Q: What does SevenNet-0 (machine-learned potential) give for Ni5Cu6 (space group C2/m)?
A: The unit cell volume is 249.0 Å³, the number of atoms in the cell is 22 and the volume per atom is 11.32 Å³.

Q: What does WC give for monoclinic CoLi2GeO4 (space group P2/m, #10)?
A: The volume of the conventional unit cell (Z = 1) is 71.53 Å³ and the volume per atom is 8.941 Å³.

Task: estimate the r²SCAN result for cubic intermetallic Dy4NiGa12 (space group Im-3m, #229).
Answer: unit cell volume 614.0 Å³ and number of formula units Z 2

Q: What does vdW-DF-cx give for tetragonal yttrium indium telluride (Y2InTe6) (space group I4/mmm, #139)?
A: The unit cell volume (Z = 2) is 552.8 Å³ and the volume per atom is 30.71 Å³.

Task: estimate the PET-OMAD-S (machine-learned potential) result for orthorhombic Au2CaSiS4 (space group I222, #23).
Answer: volume of the unit cell (16 atoms) 353.7 Å³ and volume per atom 22.11 Å³

Q: What does r²SCAN give for orthorhombic uranium chromium carbide (UCrC2) (space group Pnma, #62)?
A: The conventional cell volume (Z = 4) is 187.5 Å³.

Q: What does GGA-PBEsol give for monoclinic intermetallic NiAu (space group C2/m, #12)?
A: The volume of the conventional unit cell (Z = 4) is 109.3 Å³.

Q: What does GGA-PBEsol give for tetragonal intermetallic EuNiZnAl2 (space group I4mm, #107)?
A: The unit-cell volume is 178.3 Å³ and the number of formula units Z is 2.

Q: What does N12 give for orthorhombic In5N2PAs2 (space group Imm2, #44)?
A: The cell volume (20 atoms) is 432.0 Å³.

Task: estimate the r2SCAN+rVV10 result for BiTe2Se (space group Cmcm).
Answer: volume of the conventional unit cell (Z = 4) 465.0 Å³

Q: What does r²SCAN give for orthorhombic barium titanium lead oxide (Ba2TiPbO6) (space group Amm2, #38)?
A: The cell volume is 292.3 Å³ and the number of formula units Z is 2.

Task: estimate the PET-OMAD-S (machine-learned potential) result for tetragonal ZrHf2CN2 (space group I4/mmm, #139).
Answer: conventional cell volume 141.6 Å³ and number of formula units Z 2

Task: estimate the r²SCAN result for Sc3HfN4 (space group Cmmm).
Answer: cell volume 182.4 Å³ and number of atoms in the cell 16

Task: estimate the r²SCAN result for cubic ruthenium hydride (RuH3) (space group Pm-3m, #221).
Answer: cell volume (Z = 1) 22.09 Å³

Task: estimate the vdW-DF-cx result for stibnite-type BiSbSe3.
Answer: unit cell volume (20 atoms) 540.8 Å³

Task: estimate the EAM (force field) result for cubic intermetallic ZrPtPd4 (space group F-43m, #216).
Answer: volume of the unit cell (24 atoms) 396.9 Å³

Q: What does r2SCAN+rVV10 give for triclinic rubidium cobalt telluride (RbCoTe2) (space group P-1, #2)?
A: The volume of the unit cell is 255.9 Å³ and the number of atoms in the cell is 8.

Q: What does r²SCAN give for orthorhombic PaNH2 (space group Pmmn, #59)?
A: The cell volume is 81.84 Å³ and the number of atoms in the cell is 8.

Task: estimate the optPBE-vdW result for tetragonal intermetallic AgCu2 (space group I4/mmm, #139).
Answer: unit cell volume (6 atoms) 85.17 Å³ and volume per atom 14.20 Å³

Q: What does r2SCAN+D3(BJ) give for trigonal magnesium aluminum tin oxide (MgAl2SnO6) (space group P-3m1, #164)?
A: The unit cell volume is 110.2 Å³, the number of formula units Z is 1 and the volume per atom is 11.02 Å³.

Task: estimate the r2SCAN+rVV10 result for monoclinic La6GeP2Se3 (space group C2/m, #12).
Answer: unit-cell volume (Z = 2) 683.5 Å³

Q: What does r²SCAN give for trigonal intermetallic Be2AlNi3 (space group P-3m1, #164)?
A: The cell volume is 58.95 Å³, the number of atoms in the cell is 6 and the volume per atom is 9.826 Å³.

Q: What does r2SCAN+U give for monoclinic lithium iron oxide (Li3FeO4) (space group P2/c, #13)?
A: The unit cell volume is 130.7 Å³, the number of atoms in the cell is 16 and the volume per atom is 8.170 Å³.

Q: What does PBE+D4 give for CaAgO2 (space group Cmme)?
A: The cell volume V is 215.0 Å³, the number of atoms in the cell is 16 and the volume per atom is 13.44 Å³.